Simulation summary

With HSE06+D3, we obtain for SrBr2 [#166] a cell volume (hexagonal axes) of 681.7 Å³ and a number of formula units Z of 6.
With r2SCAN meta-GGA, we obtain for cubic SrF2 [Fm-3m] a cell volume of 194.2 Å³ and a number of formula units Z of 4.
Calculations on Sm6TaO12 [#148] with DFT (PBEsol) yield a cell volume (hexagonal axes) of 795.6 Å³, a number of formula units Z of 3 and a volume per atom of 13.96 Å³.
With r2SCAN meta-GGA, we obtain for Nb3Ni3Rh2 [Pmmm] a cell volume (Z = 1) of 111.5 Å³.
With DFT (PBEsol), we obtain for MgCd2O3 [#9] a cell volume (24 atoms) of 348.8 Å³ and a volume per atom of 14.53 Å³.
With PET-MAD-S 1.6 (machine-learned potential), we obtain for CaGe2P2 [#166] a cell volume (hexagonal axes, 15 atoms) of 308.6 Å³.
Calculations on TiNiSi4 [#166] with r2SCAN+rVV10 yield a cell volume (hexagonal axes) of 261.5 Å³ and a number of atoms in the cell of 18.
Calculations on Pd3TeS3Se2 [#156] with r2SCAN+D3(BJ) yield a cell volume (9 atoms) of 170.7 Å³.
Calculations on AgCuIn2Te4 [#121] with B3LYP yield a cell volume (16 atoms) of 546.8 Å³ and a volume per atom of 34.17 Å³.
Calculations on TiV2NbO8 [Immm] with optB88-vdW yield a cell volume (24 atoms) of 257.3 Å³.
Calculations on Zr2I3Br3 [#6] with PBE+D3(BJ) yield a cell volume (8 atoms) of 270.7 Å³ and a volume per atom of 33.84 Å³.
Calculations on CsBaZr2O6 [Fm-3m] with r2SCAN meta-GGA yield a cell volume (Z = 4) of 613.2 Å³.
With GFN1-xTB (tight binding), we obtain for In7N5As2 [R3m] a cell volume (hexagonal axes, 42 atoms) of 799.0 Å³.
Calculations on Ti2Au4Ni2B [I4/mmm] with SevenNet-l3i5 (machine-learned potential) yield a cell volume of 276.1 Å³ and a number of formula units Z of 2.
With rVV10, we obtain for ZrTaNbMoS8 [#25] a cell volume of 245.2 Å³ and a number of formula units Z of 1.
Calculations on K3ScH6 [C2/m] with PET-MAD-S 1.6 (machine-learned potential) yield a cell volume (20 atoms) of 352.8 Å³ and a volume per atom of 17.64 Å³.
With rVV10, we obtain for C4H6N2S2Pb [#59] a cell volume of 426.6 Å³ and a number of formula units Z of 2.
With r2SCAN meta-GGA, we obtain for LaNaO2 [#166] a cell volume (hexagonal axes, 12 atoms) of 240.9 Å³.
Calculations on FePtNi6 [#225] with DFT (PBEsol) yield a cell volume (32 atoms) of 357.9 Å³.
Calculations on Pt3Co2Ni [#65] with EAM (force field) yield a cell volume of 153.5 Å³, a number of formula units Z of 2 and a volume per atom of 12.79 Å³.
With r2SCAN meta-GGA, we obtain for RbUO3Cl [P21/m] a cell volume of 254.9 Å³ and a number of atoms in the cell of 12.
With r2SCAN meta-GGA, we obtain for La2MnFeO6 [#148] a cell volume (hexagonal axes) of 352.8 Å³ and a number of atoms in the cell of 30.
With DFT (PBEsol), we obtain for Tl3AsO4 [#173] a cell volume of 336.4 Å³ and a number of atoms in the cell of 16.
Calculations on Pb5Se4Te [#166] with r2SCAN meta-GGA yield a cell volume (hexagonal axes, 30 atoms) of 914.6 Å³ and a volume per atom of 30.49 Å³.
Calculations on La3BiPN [#11] with r2SCAN+rVV10 yield a cell volume (Z = 2) of 367.6 Å³ and a volume per atom of 30.63 Å³.
With SevenNet-0+D3(BJ) (machine-learned potential), we obtain for RbZnCoH6 [#149] (remark: doubtful: it relaxed to a cell whose proportions differ from the given one's by over 8%) a cell volume of 93.39 Å³ and a number of formula units Z of 1.
With r2SCAN meta-GGA, we obtain for Nb2GeC MAX phase [P63/mmc] a cell volume (Z = 2) of 114.9 Å³.
Calculations on BaCaSi2 [#26] with r2SCAN meta-GGA yield a cell volume of 224.5 Å³ and a number of formula units Z of 2.
Calculations on SrMg2La [#123] with vdW-DF3-opt2 yield a cell volume of 130.8 Å³ and a number of formula units Z of 1.
Calculations on LaN2 [#139] with DFT-LDA yield a cell volume of 82.23 Å³, a number of atoms in the cell of 6 and a volume per atom of 13.70 Å³.
Calculations on A-Gd2O3 with PET-OMat-S (machine-learned potential) yield a cell volume (Z = 1) of 72.35 Å³.
Calculations on CrV2Te4 [#8] with DFT (PBEsol) yield a cell volume of 294.8 Å³ and a number of atoms in the cell of 14.